Computed values

At the HSE06+SOC level, negative charge carriers (e⁻) in MgSc2SnO6 in R3 shows a S (600 K, doping 1e+18 cm⁻³) of -502 μV K⁻¹, a S (600 K, doping 1e+19 cm⁻³) of -307 μV K⁻¹ and a S (600 K, doping 1e+20 cm⁻³) of -132 μV K⁻¹.
According to HSE06+SOC, negative charge carriers (e⁻) in Li4MoO5 in P-1 has a S (600 K, doping 1e+18 cm⁻³) of -784 μV K⁻¹, a S (600 K, doping 1e+19 cm⁻³) of -585 μV K⁻¹, a S (600 K, doping 1e+20 cm⁻³) of -387 μV K⁻¹ and a S (600 K, doping 1e+21 cm⁻³) of -189 μV K⁻¹.
At the r²SCAN+SOC level, positive charge carriers (holes) in La3CuSiS7 in P63 shows a S (600 K, doping 1e+18 cm⁻³) of 737 μV K⁻¹, a S (600 K, doping 1e+19 cm⁻³) of 538 μV K⁻¹, a S (600 K, doping 1e+20 cm⁻³) of 341 μV K⁻¹ and a S (600 K, doping 1e+21 cm⁻³) of 151 μV K⁻¹.
At the HSE06+SOC level, holes in Ba2AlSbO6 in Fm-3m shows a S (600 K, doping 1e+18 cm⁻³) of 800 μV K⁻¹, a S (600 K, doping 1e+19 cm⁻³) of 602 μV K⁻¹, a S (600 K, doping 1e+20 cm⁻³) of 404 μV K⁻¹ and a S (600 K, doping 1e+21 cm⁻³) of 210 μV K⁻¹.
According to r²SCAN+SOC, positive charge carriers (holes) in LiAsF6·3H2O in P63mc has a S (600 K, doping 1e+18 cm⁻³) of 755 μV K⁻¹, a S (600 K, doping 1e+19 cm⁻³) of 556 μV K⁻¹, a S (600 K, doping 1e+20 cm⁻³) of 358 μV K⁻¹ and a S (600 K, doping 1e+21 cm⁻³) of 160 μV K⁻¹.
At the r²SCAN+SOC level, negative charge carriers (e⁻) in CaInAlF6 in P312 shows a S (600 K, doping 1e+18 cm⁻³) of -678 μV K⁻¹, a S (600 K, doping 1e+19 cm⁻³) of -480 μV K⁻¹, a S (600 K, doping 1e+20 cm⁻³) of -284 μV K⁻¹ and a S (600 K, doping 1e+21 cm⁻³) of -110 μV K⁻¹.
At the r²SCAN+SOC level, positive charge carriers (holes) in Na3As-type Li3P (remark: The undoped crystal's own electrons and holes change the coefficient by 10 μV/K or more up to 10¹⁸ per cm³ at 900 K, and the second set's often at heavier doping and lower temperature too. Those values hang on the gap, and on giving electrons and holes the same relaxation time. r2SCAN usually makes a gap too narrow. HSE06 gives these bands a gap of 1.28 eV) shows a S (600 K, doping 1e+18 cm⁻³) of 665 μV K⁻¹, a S (600 K, doping 1e+19 cm⁻³) of 467 μV K⁻¹, a S (600 K, doping 1e+20 cm⁻³) of 271 μV K⁻¹ and a S (600 K, doping 1e+21 cm⁻³) of 99 μV K⁻¹.
At the r²SCAN+SOC level, positive charge carriers (holes) in Ba2Ta2O7 in Cmcm shows a S (600 K, doping 1e+18 cm⁻³) of 778 μV K⁻¹, a S (600 K, doping 1e+19 cm⁻³) of 580 μV K⁻¹, a S (600 K, doping 1e+20 cm⁻³) of 383 μV K⁻¹ and a S (600 K, doping 1e+21 cm⁻³) of 200 μV K⁻¹.
According to r²SCAN+SOC, negative charge carriers (e⁻) in YRh3Si2 in Imma (remark: The undoped crystal's own electrons and holes change the coefficient by 10 μV/K or more up to 10²¹ per cm³ at 300 K, up to 10²¹ at 600 K and up to 10²¹ at 900 K, and the second set's often at heavier doping and lower temperature too. Those values, of which some even have their sign reversed, hang on the overlap, and on giving electrons and holes the same relaxation time) has a S (600 K, doping 1e+18 cm⁻³) of 14 μV K⁻¹, a S (600 K, doping 1e+19 cm⁻³) of 14 μV K⁻¹, a S (600 K, doping 1e+20 cm⁻³) of 13 μV K⁻¹ and a S (600 K, doping 1e+21 cm⁻³) of 3 μV K⁻¹.
At the r²SCAN+SOC level, positive charge carriers (holes) in HfOSe in P213 shows a S (600 K, doping 1e+18 cm⁻³) of 617 μV K⁻¹, a S (600 K, doping 1e+19 cm⁻³) of 420 μV K⁻¹, a S (600 K, doping 1e+20 cm⁻³) of 228 μV K⁻¹ and a S (600 K, doping 1e+21 cm⁻³) of 81 μV K⁻¹.
At the HSE06+SOC level, negative charge carriers (e⁻) in Ag2Hf(BO3)2 in C2/m shows a S (600 K, doping 1e+18 cm⁻³) of -478 μV K⁻¹, a S (600 K, doping 1e+19 cm⁻³) of -283 μV K⁻¹ and a S (600 K, doping 1e+20 cm⁻³) of -113 μV K⁻¹.
According to HSE06+SOC, negative charge carriers (e⁻) in PbTi2O5 in Pmmn has a S (600 K, doping 1e+18 cm⁻³) of -689 μV K⁻¹, a S (600 K, doping 1e+19 cm⁻³) of -490 μV K⁻¹, a S (600 K, doping 1e+20 cm⁻³) of -292 μV K⁻¹ and a S (600 K, doping 1e+21 cm⁻³) of -100 μV K⁻¹.
At the r²SCAN+SOC level, electrons in Ag3PO4 in P-43n (remark: The undoped crystal's own electrons and holes change the coefficient by 10 μV/K or more up to 10¹⁸ per cm³ at 600 K and up to 10¹⁹ at 900 K, and the second set's often at heavier doping and lower temperature too. Those values hang on the gap, and on giving electrons and holes the same relaxation time. r2SCAN usually makes a gap too narrow. HSE06 gives these bands a gap of 1.76 eV) shows a S (600 K, doping 1e+18 cm⁻³) of -425 μV K⁻¹, a S (600 K, doping 1e+19 cm⁻³) of -273 μV K⁻¹ and a S (600 K, doping 1e+20 cm⁻³) of -107 μV K⁻¹.
At the r²SCAN+SOC level, electrons in YIn(PO4)2 in I-4m2 shows a S (600 K, doping 1e+18 cm⁻³) of -506 μV K⁻¹, a S (600 K, doping 1e+19 cm⁻³) of -310 μV K⁻¹ and a S (600 K, doping 1e+20 cm⁻³) of -135 μV K⁻¹.
According to HSE06+SOC, holes in BiInS2 in R-3m has a S (600 K, doping 1e+18 cm⁻³) of -3 μV K⁻¹, a S (600 K, doping 1e+19 cm⁻³) of -3 μV K⁻¹, a S (600 K, doping 1e+20 cm⁻³) of -3 μV K⁻¹ and a S (600 K, doping 1e+21 cm⁻³) of -4 μV K⁻¹.
At the HSE06+SOC level, electrons in YAgO2 in P63/mmc shows a S (600 K, doping 1e+18 cm⁻³) of -535 μV K⁻¹, a S (600 K, doping 1e+19 cm⁻³) of -338 μV K⁻¹ and a S (600 K, doping 1e+20 cm⁻³) of -156 μV K⁻¹.